First-principles data

Ba2ZnPN [P21/m] by r2SCAN+rVV10 shifted to the HSE06 gap -> RI at 589 nm (3° from the c axis) 3.23, principal refractive index at 589 nm (axis close to the bc-plane normal) 3.49, refractive index along the b axis at 589 nm 3.73
BaSrNi6 [R-3m], 1:1 superlattice by PET-OMat-S (machine-learned potential) -> Voigt–Reuss–Hill shear modulus 31.13 GPa, polycrystalline Young's modulus (Hill) 81.29 GPa, elastic stiffness c11 175.8 GPa, elastic stiffness c12 58.53 GPa, elastic stiffness c13 21.04 GPa, elastic stiffness c33 106.3 GPa
Sn3Pb2Si3 [P3m1] by DFT-r2SCAN -> volume 30.5 Å³/atom
V3Mo3Al2 [R32] by DFT-r2SCAN -> V 3d partial density of states at the Fermi level per eV per V atom 1.06, Mo 4d partial density of states at the Fermi level per eV per Mo atom 0.48, Al 3p partial density of states at the Fermi level per eV per Al atom 0.15
Y2Ir3ZnSi4 [P-4m2] by DFT-r2SCAN -> volume 16.8 Å³/atom
GeH2I2 [C2/m] by HSE06+BSE -> electron–hole binding energy of the lowest direct excitonic state 0.446 eV, E_opt (first bright exciton) 2.684 eV, real part of the complex refractive index at 589 nm with excitonic effects 3.112
hafnium pyrophosphate [P-1] by PBE0 -> volume 14.5 Å³/atom
Li2SrSe2 [P-3m1] by DFT-PBEsol -> lowest Γ-point phonon frequency excluding acoustic modes (imaginary reported as negative) 101.0 cm-1, average high-frequency dielectric constant 4.935, mean long-wavelength refractive index 2.221, optical anisotropy Δn (ne − no) -0.006
HfCrAl [Imma] by DFT-r2SCAN -> electric field gradient (EFG) Vzz at hafnium nuclei 2.52 ×10²¹ V/m², EFG asymmetry parameter η at the Hf site 0.70, Hf quadrupolar coupling constant CQ (absolute value) 205 MHz, frequency of the uppermost Hf NQR line 41.7 MHz, electric field gradient (EFG) Vzz at chromium nuclei 1.66 ×10²¹ V/m², EFG asymmetry parameter η at the Cr site 0.10
amorphous Ni71Nb29 by DFT-r2SCAN (remark: a learned potential made the glass; some cells are partly ordered; this method failed its lab check) -> κ_lat at room temperature 0.85 W/(m K)
δ-vanadium oxyphosphate, -1% uniaxial strain parallel to [001] by PET-MAD-S 1.6 (machine-learned potential) -> energy difference ΔE with respect to the unstrained lattice 0.641 meV atom⁻¹, σ (uniaxial, tension positive) -1.580 GPa
potassium silver nitrate [P21/c] by r2SCAN shifted to the HSE06 gap -> zero-frequency electronic refractive index 1.68, high-frequency relative permittivity 2.83, RI at 589 nm 1.71, zero-frequency electronic birefringence Δn(0) 0.229, birefringence (λ = 589 nm) 0.245, Abbe no. 29